DFT results

[r²SCAN+rVV10] Al2Te2Se (space group Imm2): volume of the unit cell (Z = 2) = 298.6 Å³
[DFT (LDA)] InAl5As3Sb3 (space group P3m1): volume of the unit cell (12 atoms) = 314.1 Å³
[DFT (r2SCAN)] CoMnScSi2 (space group P4/nmm): volume of the unit cell (10 atoms) = 140.3 Å³, volume per atom = 14.03 Å³
[DFT (r2SCAN)] Mn4CoCSb4 (space group I4/m): volume of the unit cell (Z = 2) = 383.2 Å³
[r²SCAN+D3(BJ)] wurtzite CdTe: volume of the unit cell = 137.4 Å³, number of atoms in the cell = 4
[DFT-PBE] Hf6CoBi2 (space group P-62m): volume of the unit cell = 193.6 Å³, number of formula units Z = 1
[hybrid DFT (HSE06)] AlTaZr (space group Imma): volume of the unit cell = 229.9 Å³, number of formula units Z = 4
[MACE-MPA-0 (a learned potential that was trained on PBE), at its own relaxed structure and not DFT's] cotunnite-type BaI2: volume of the unit cell (Z = 4) = 532.0 Å³